Compound & Symmetry & Theory & Result \\
\hline
Hg4SeTe3 & R-3m & PET-OMAD-S (machine-learned potential) & cell volume (hexagonal axes) 622.4 Å³; number of atoms in the cell 24 \\
Ba$_3$Sr$_3$Be$_2$O$_8$ & R32, rhombohedral & PBE0 & cell volume (hexagonal axes) 770.9 Å³; number of formula units Z 3 \\
HgZn$_3$Te$_4$ & Pmm2, orthorhombic & PET-OMAD-S (machine-learned potential) & cell volume 236.2 Å³; number of formula units Z 1; volume per atom 29.52 Å³ \\
InAl$_2$ & R$\bar{3}$m, rhombohedral & r²SCAN+SOC & cell volume (hexagonal axes) 207.8 Å³; number of formula units Z 3; volume per atom 23.09 Å³ \\
rock-salt TaC & - & AM05 & cell volume 87.25 Å³; number of atoms in the cell 8 \\
InAl2NP2 & Imm2 & r²SCANh & cell volume 218.2 Å³; number of atoms in the cell 12 \\
ZrIr$_2$Cu & P4/mmm, tetragonal & HSE06 & cell volume 59.77 Å³; number of atoms in the cell 4 \\
Mg$_5$InSb$_4$ & Cm, monoclinic & r2SCAN & cell volume (Z = 6) 1623 Å³ \\
Ga5Al3Se7S & P3m1 & PET-OMat-S+D3(BJ) (machine-learned potential) & cell volume 385.1 Å³; number of formula units Z 1 \\
Ga$_2$Te$_2$Se & I4$_1$md, tetragonal & vdW-DF3-opt2 & cell volume (20 atoms) 681.0 Å³ \\
CoAl$_5$ & P2/m, monoclinic & EAM (force field) & cell volume 93.55 Å³; number of atoms in the cell 6 \\
Pb3HgS3Se & Pm & PBE & cell volume (Z = 1) 257.6 Å³ \\
SmAg2Ge2 & I4/mmm & r2SCAN & cell volume (Z = 2) 199.6 Å³; volume per atom 19.96 Å³ \\
CaMgAl$_2$Si$_2$N$_6$ & P2$_1$, monoclinic & r2SCAN & cell volume 267.4 Å³; number of formula units Z 2 \\
cubic BaSnO$_3$ & - & revPBE & cell volume 75.78 Å³; number of atoms in the cell 5 \\
ErPtSb & F-43m & PET-OMat-S (machine-learned potential) & cell volume 284.5 Å³; number of atoms in the cell 12 \\
Ba$_2$In$_2$Se$_5$ & Pbca, orthorhombic & r²SCAN+D4 & cell volume (Z = 8) 2239 Å³ \\
ZrSn2SiO8 & C2/m & MACE-MPA-0 (machine-learned potential) & cell volume 275.8 Å³; number of atoms in the cell 24; volume per atom 11.49 Å³ \\
RhRu6 & C2/m & r2SCAN & cell volume 190.0 Å³; number of atoms in the cell 14; volume per atom 13.57 Å³ \\
HfOs$_2$B$_2$ & Fddd, orthorhombic & r2SCAN & cell volume (40 atoms) 543.2 Å³; volume per atom 13.58 Å³ \\
Ti$_2$WMoTe$_8$ & P$\bar{6}$m2, hexagonal & rev-vdW-DF2 & cell volume 316.0 Å³; number of atoms in the cell 12; volume per atom 26.33 Å³ \\
WMo$_2$ & Fmmm, orthorhombic & MACE-MPA-0 (machine-learned potential) & cell volume 189.6 Å³; number of atoms in the cell 12 \\
antifluorite Na$_2$O & - & r²SCAN+rVV10 & cell volume (12 atoms) 164.4 Å³ \\
PbSi$_2$Ge$_3$ & P3m1, trigonal & PBEsol & cell volume 290.2 Å³; number of formula units Z 2 \\
Ag$_2$B$_2$TeSe$_3$ & P1, triclinic & r2SCAN & cell volume 323.9 Å³; number of atoms in the cell 16 \\
IrRhPd & P$\bar{3}$m1, trigonal & PBEsol & cell volume 84.12 Å³; number of formula units Z 2 \\
SmNi₉In₂ & No. 127 & r2SCAN & cell volume 324.2 Å³; number of atoms in the cell 24 \\
KInO$_2$ & R$\bar{3}$m, rhombohedral & HSE06 & cell volume (hexagonal axes) 173.8 Å³; number of formula units Z 3; volume per atom 14.48 Å³ \\
ZrFe$_4$Pd & F$\bar{4}$3m, cubic & HSE06 & cell volume (Z = 4) 347.4 Å³ \\
CaIn2 & R-3m & PET-MAD-S 1.6 (machine-learned potential) & cell volume (hexagonal axes) 259.5 Å³; number of formula units Z 3 \\
InAsS4 & I-4 & HSE06+D3 & cell volume 291.2 Å³; number of atoms in the cell 12 \\
Ta$_3$NbN$_4$ & P3m1, trigonal & MACE-MPA-0 (machine-learned potential) & cell volume (8 atoms) 101.6 Å³ \\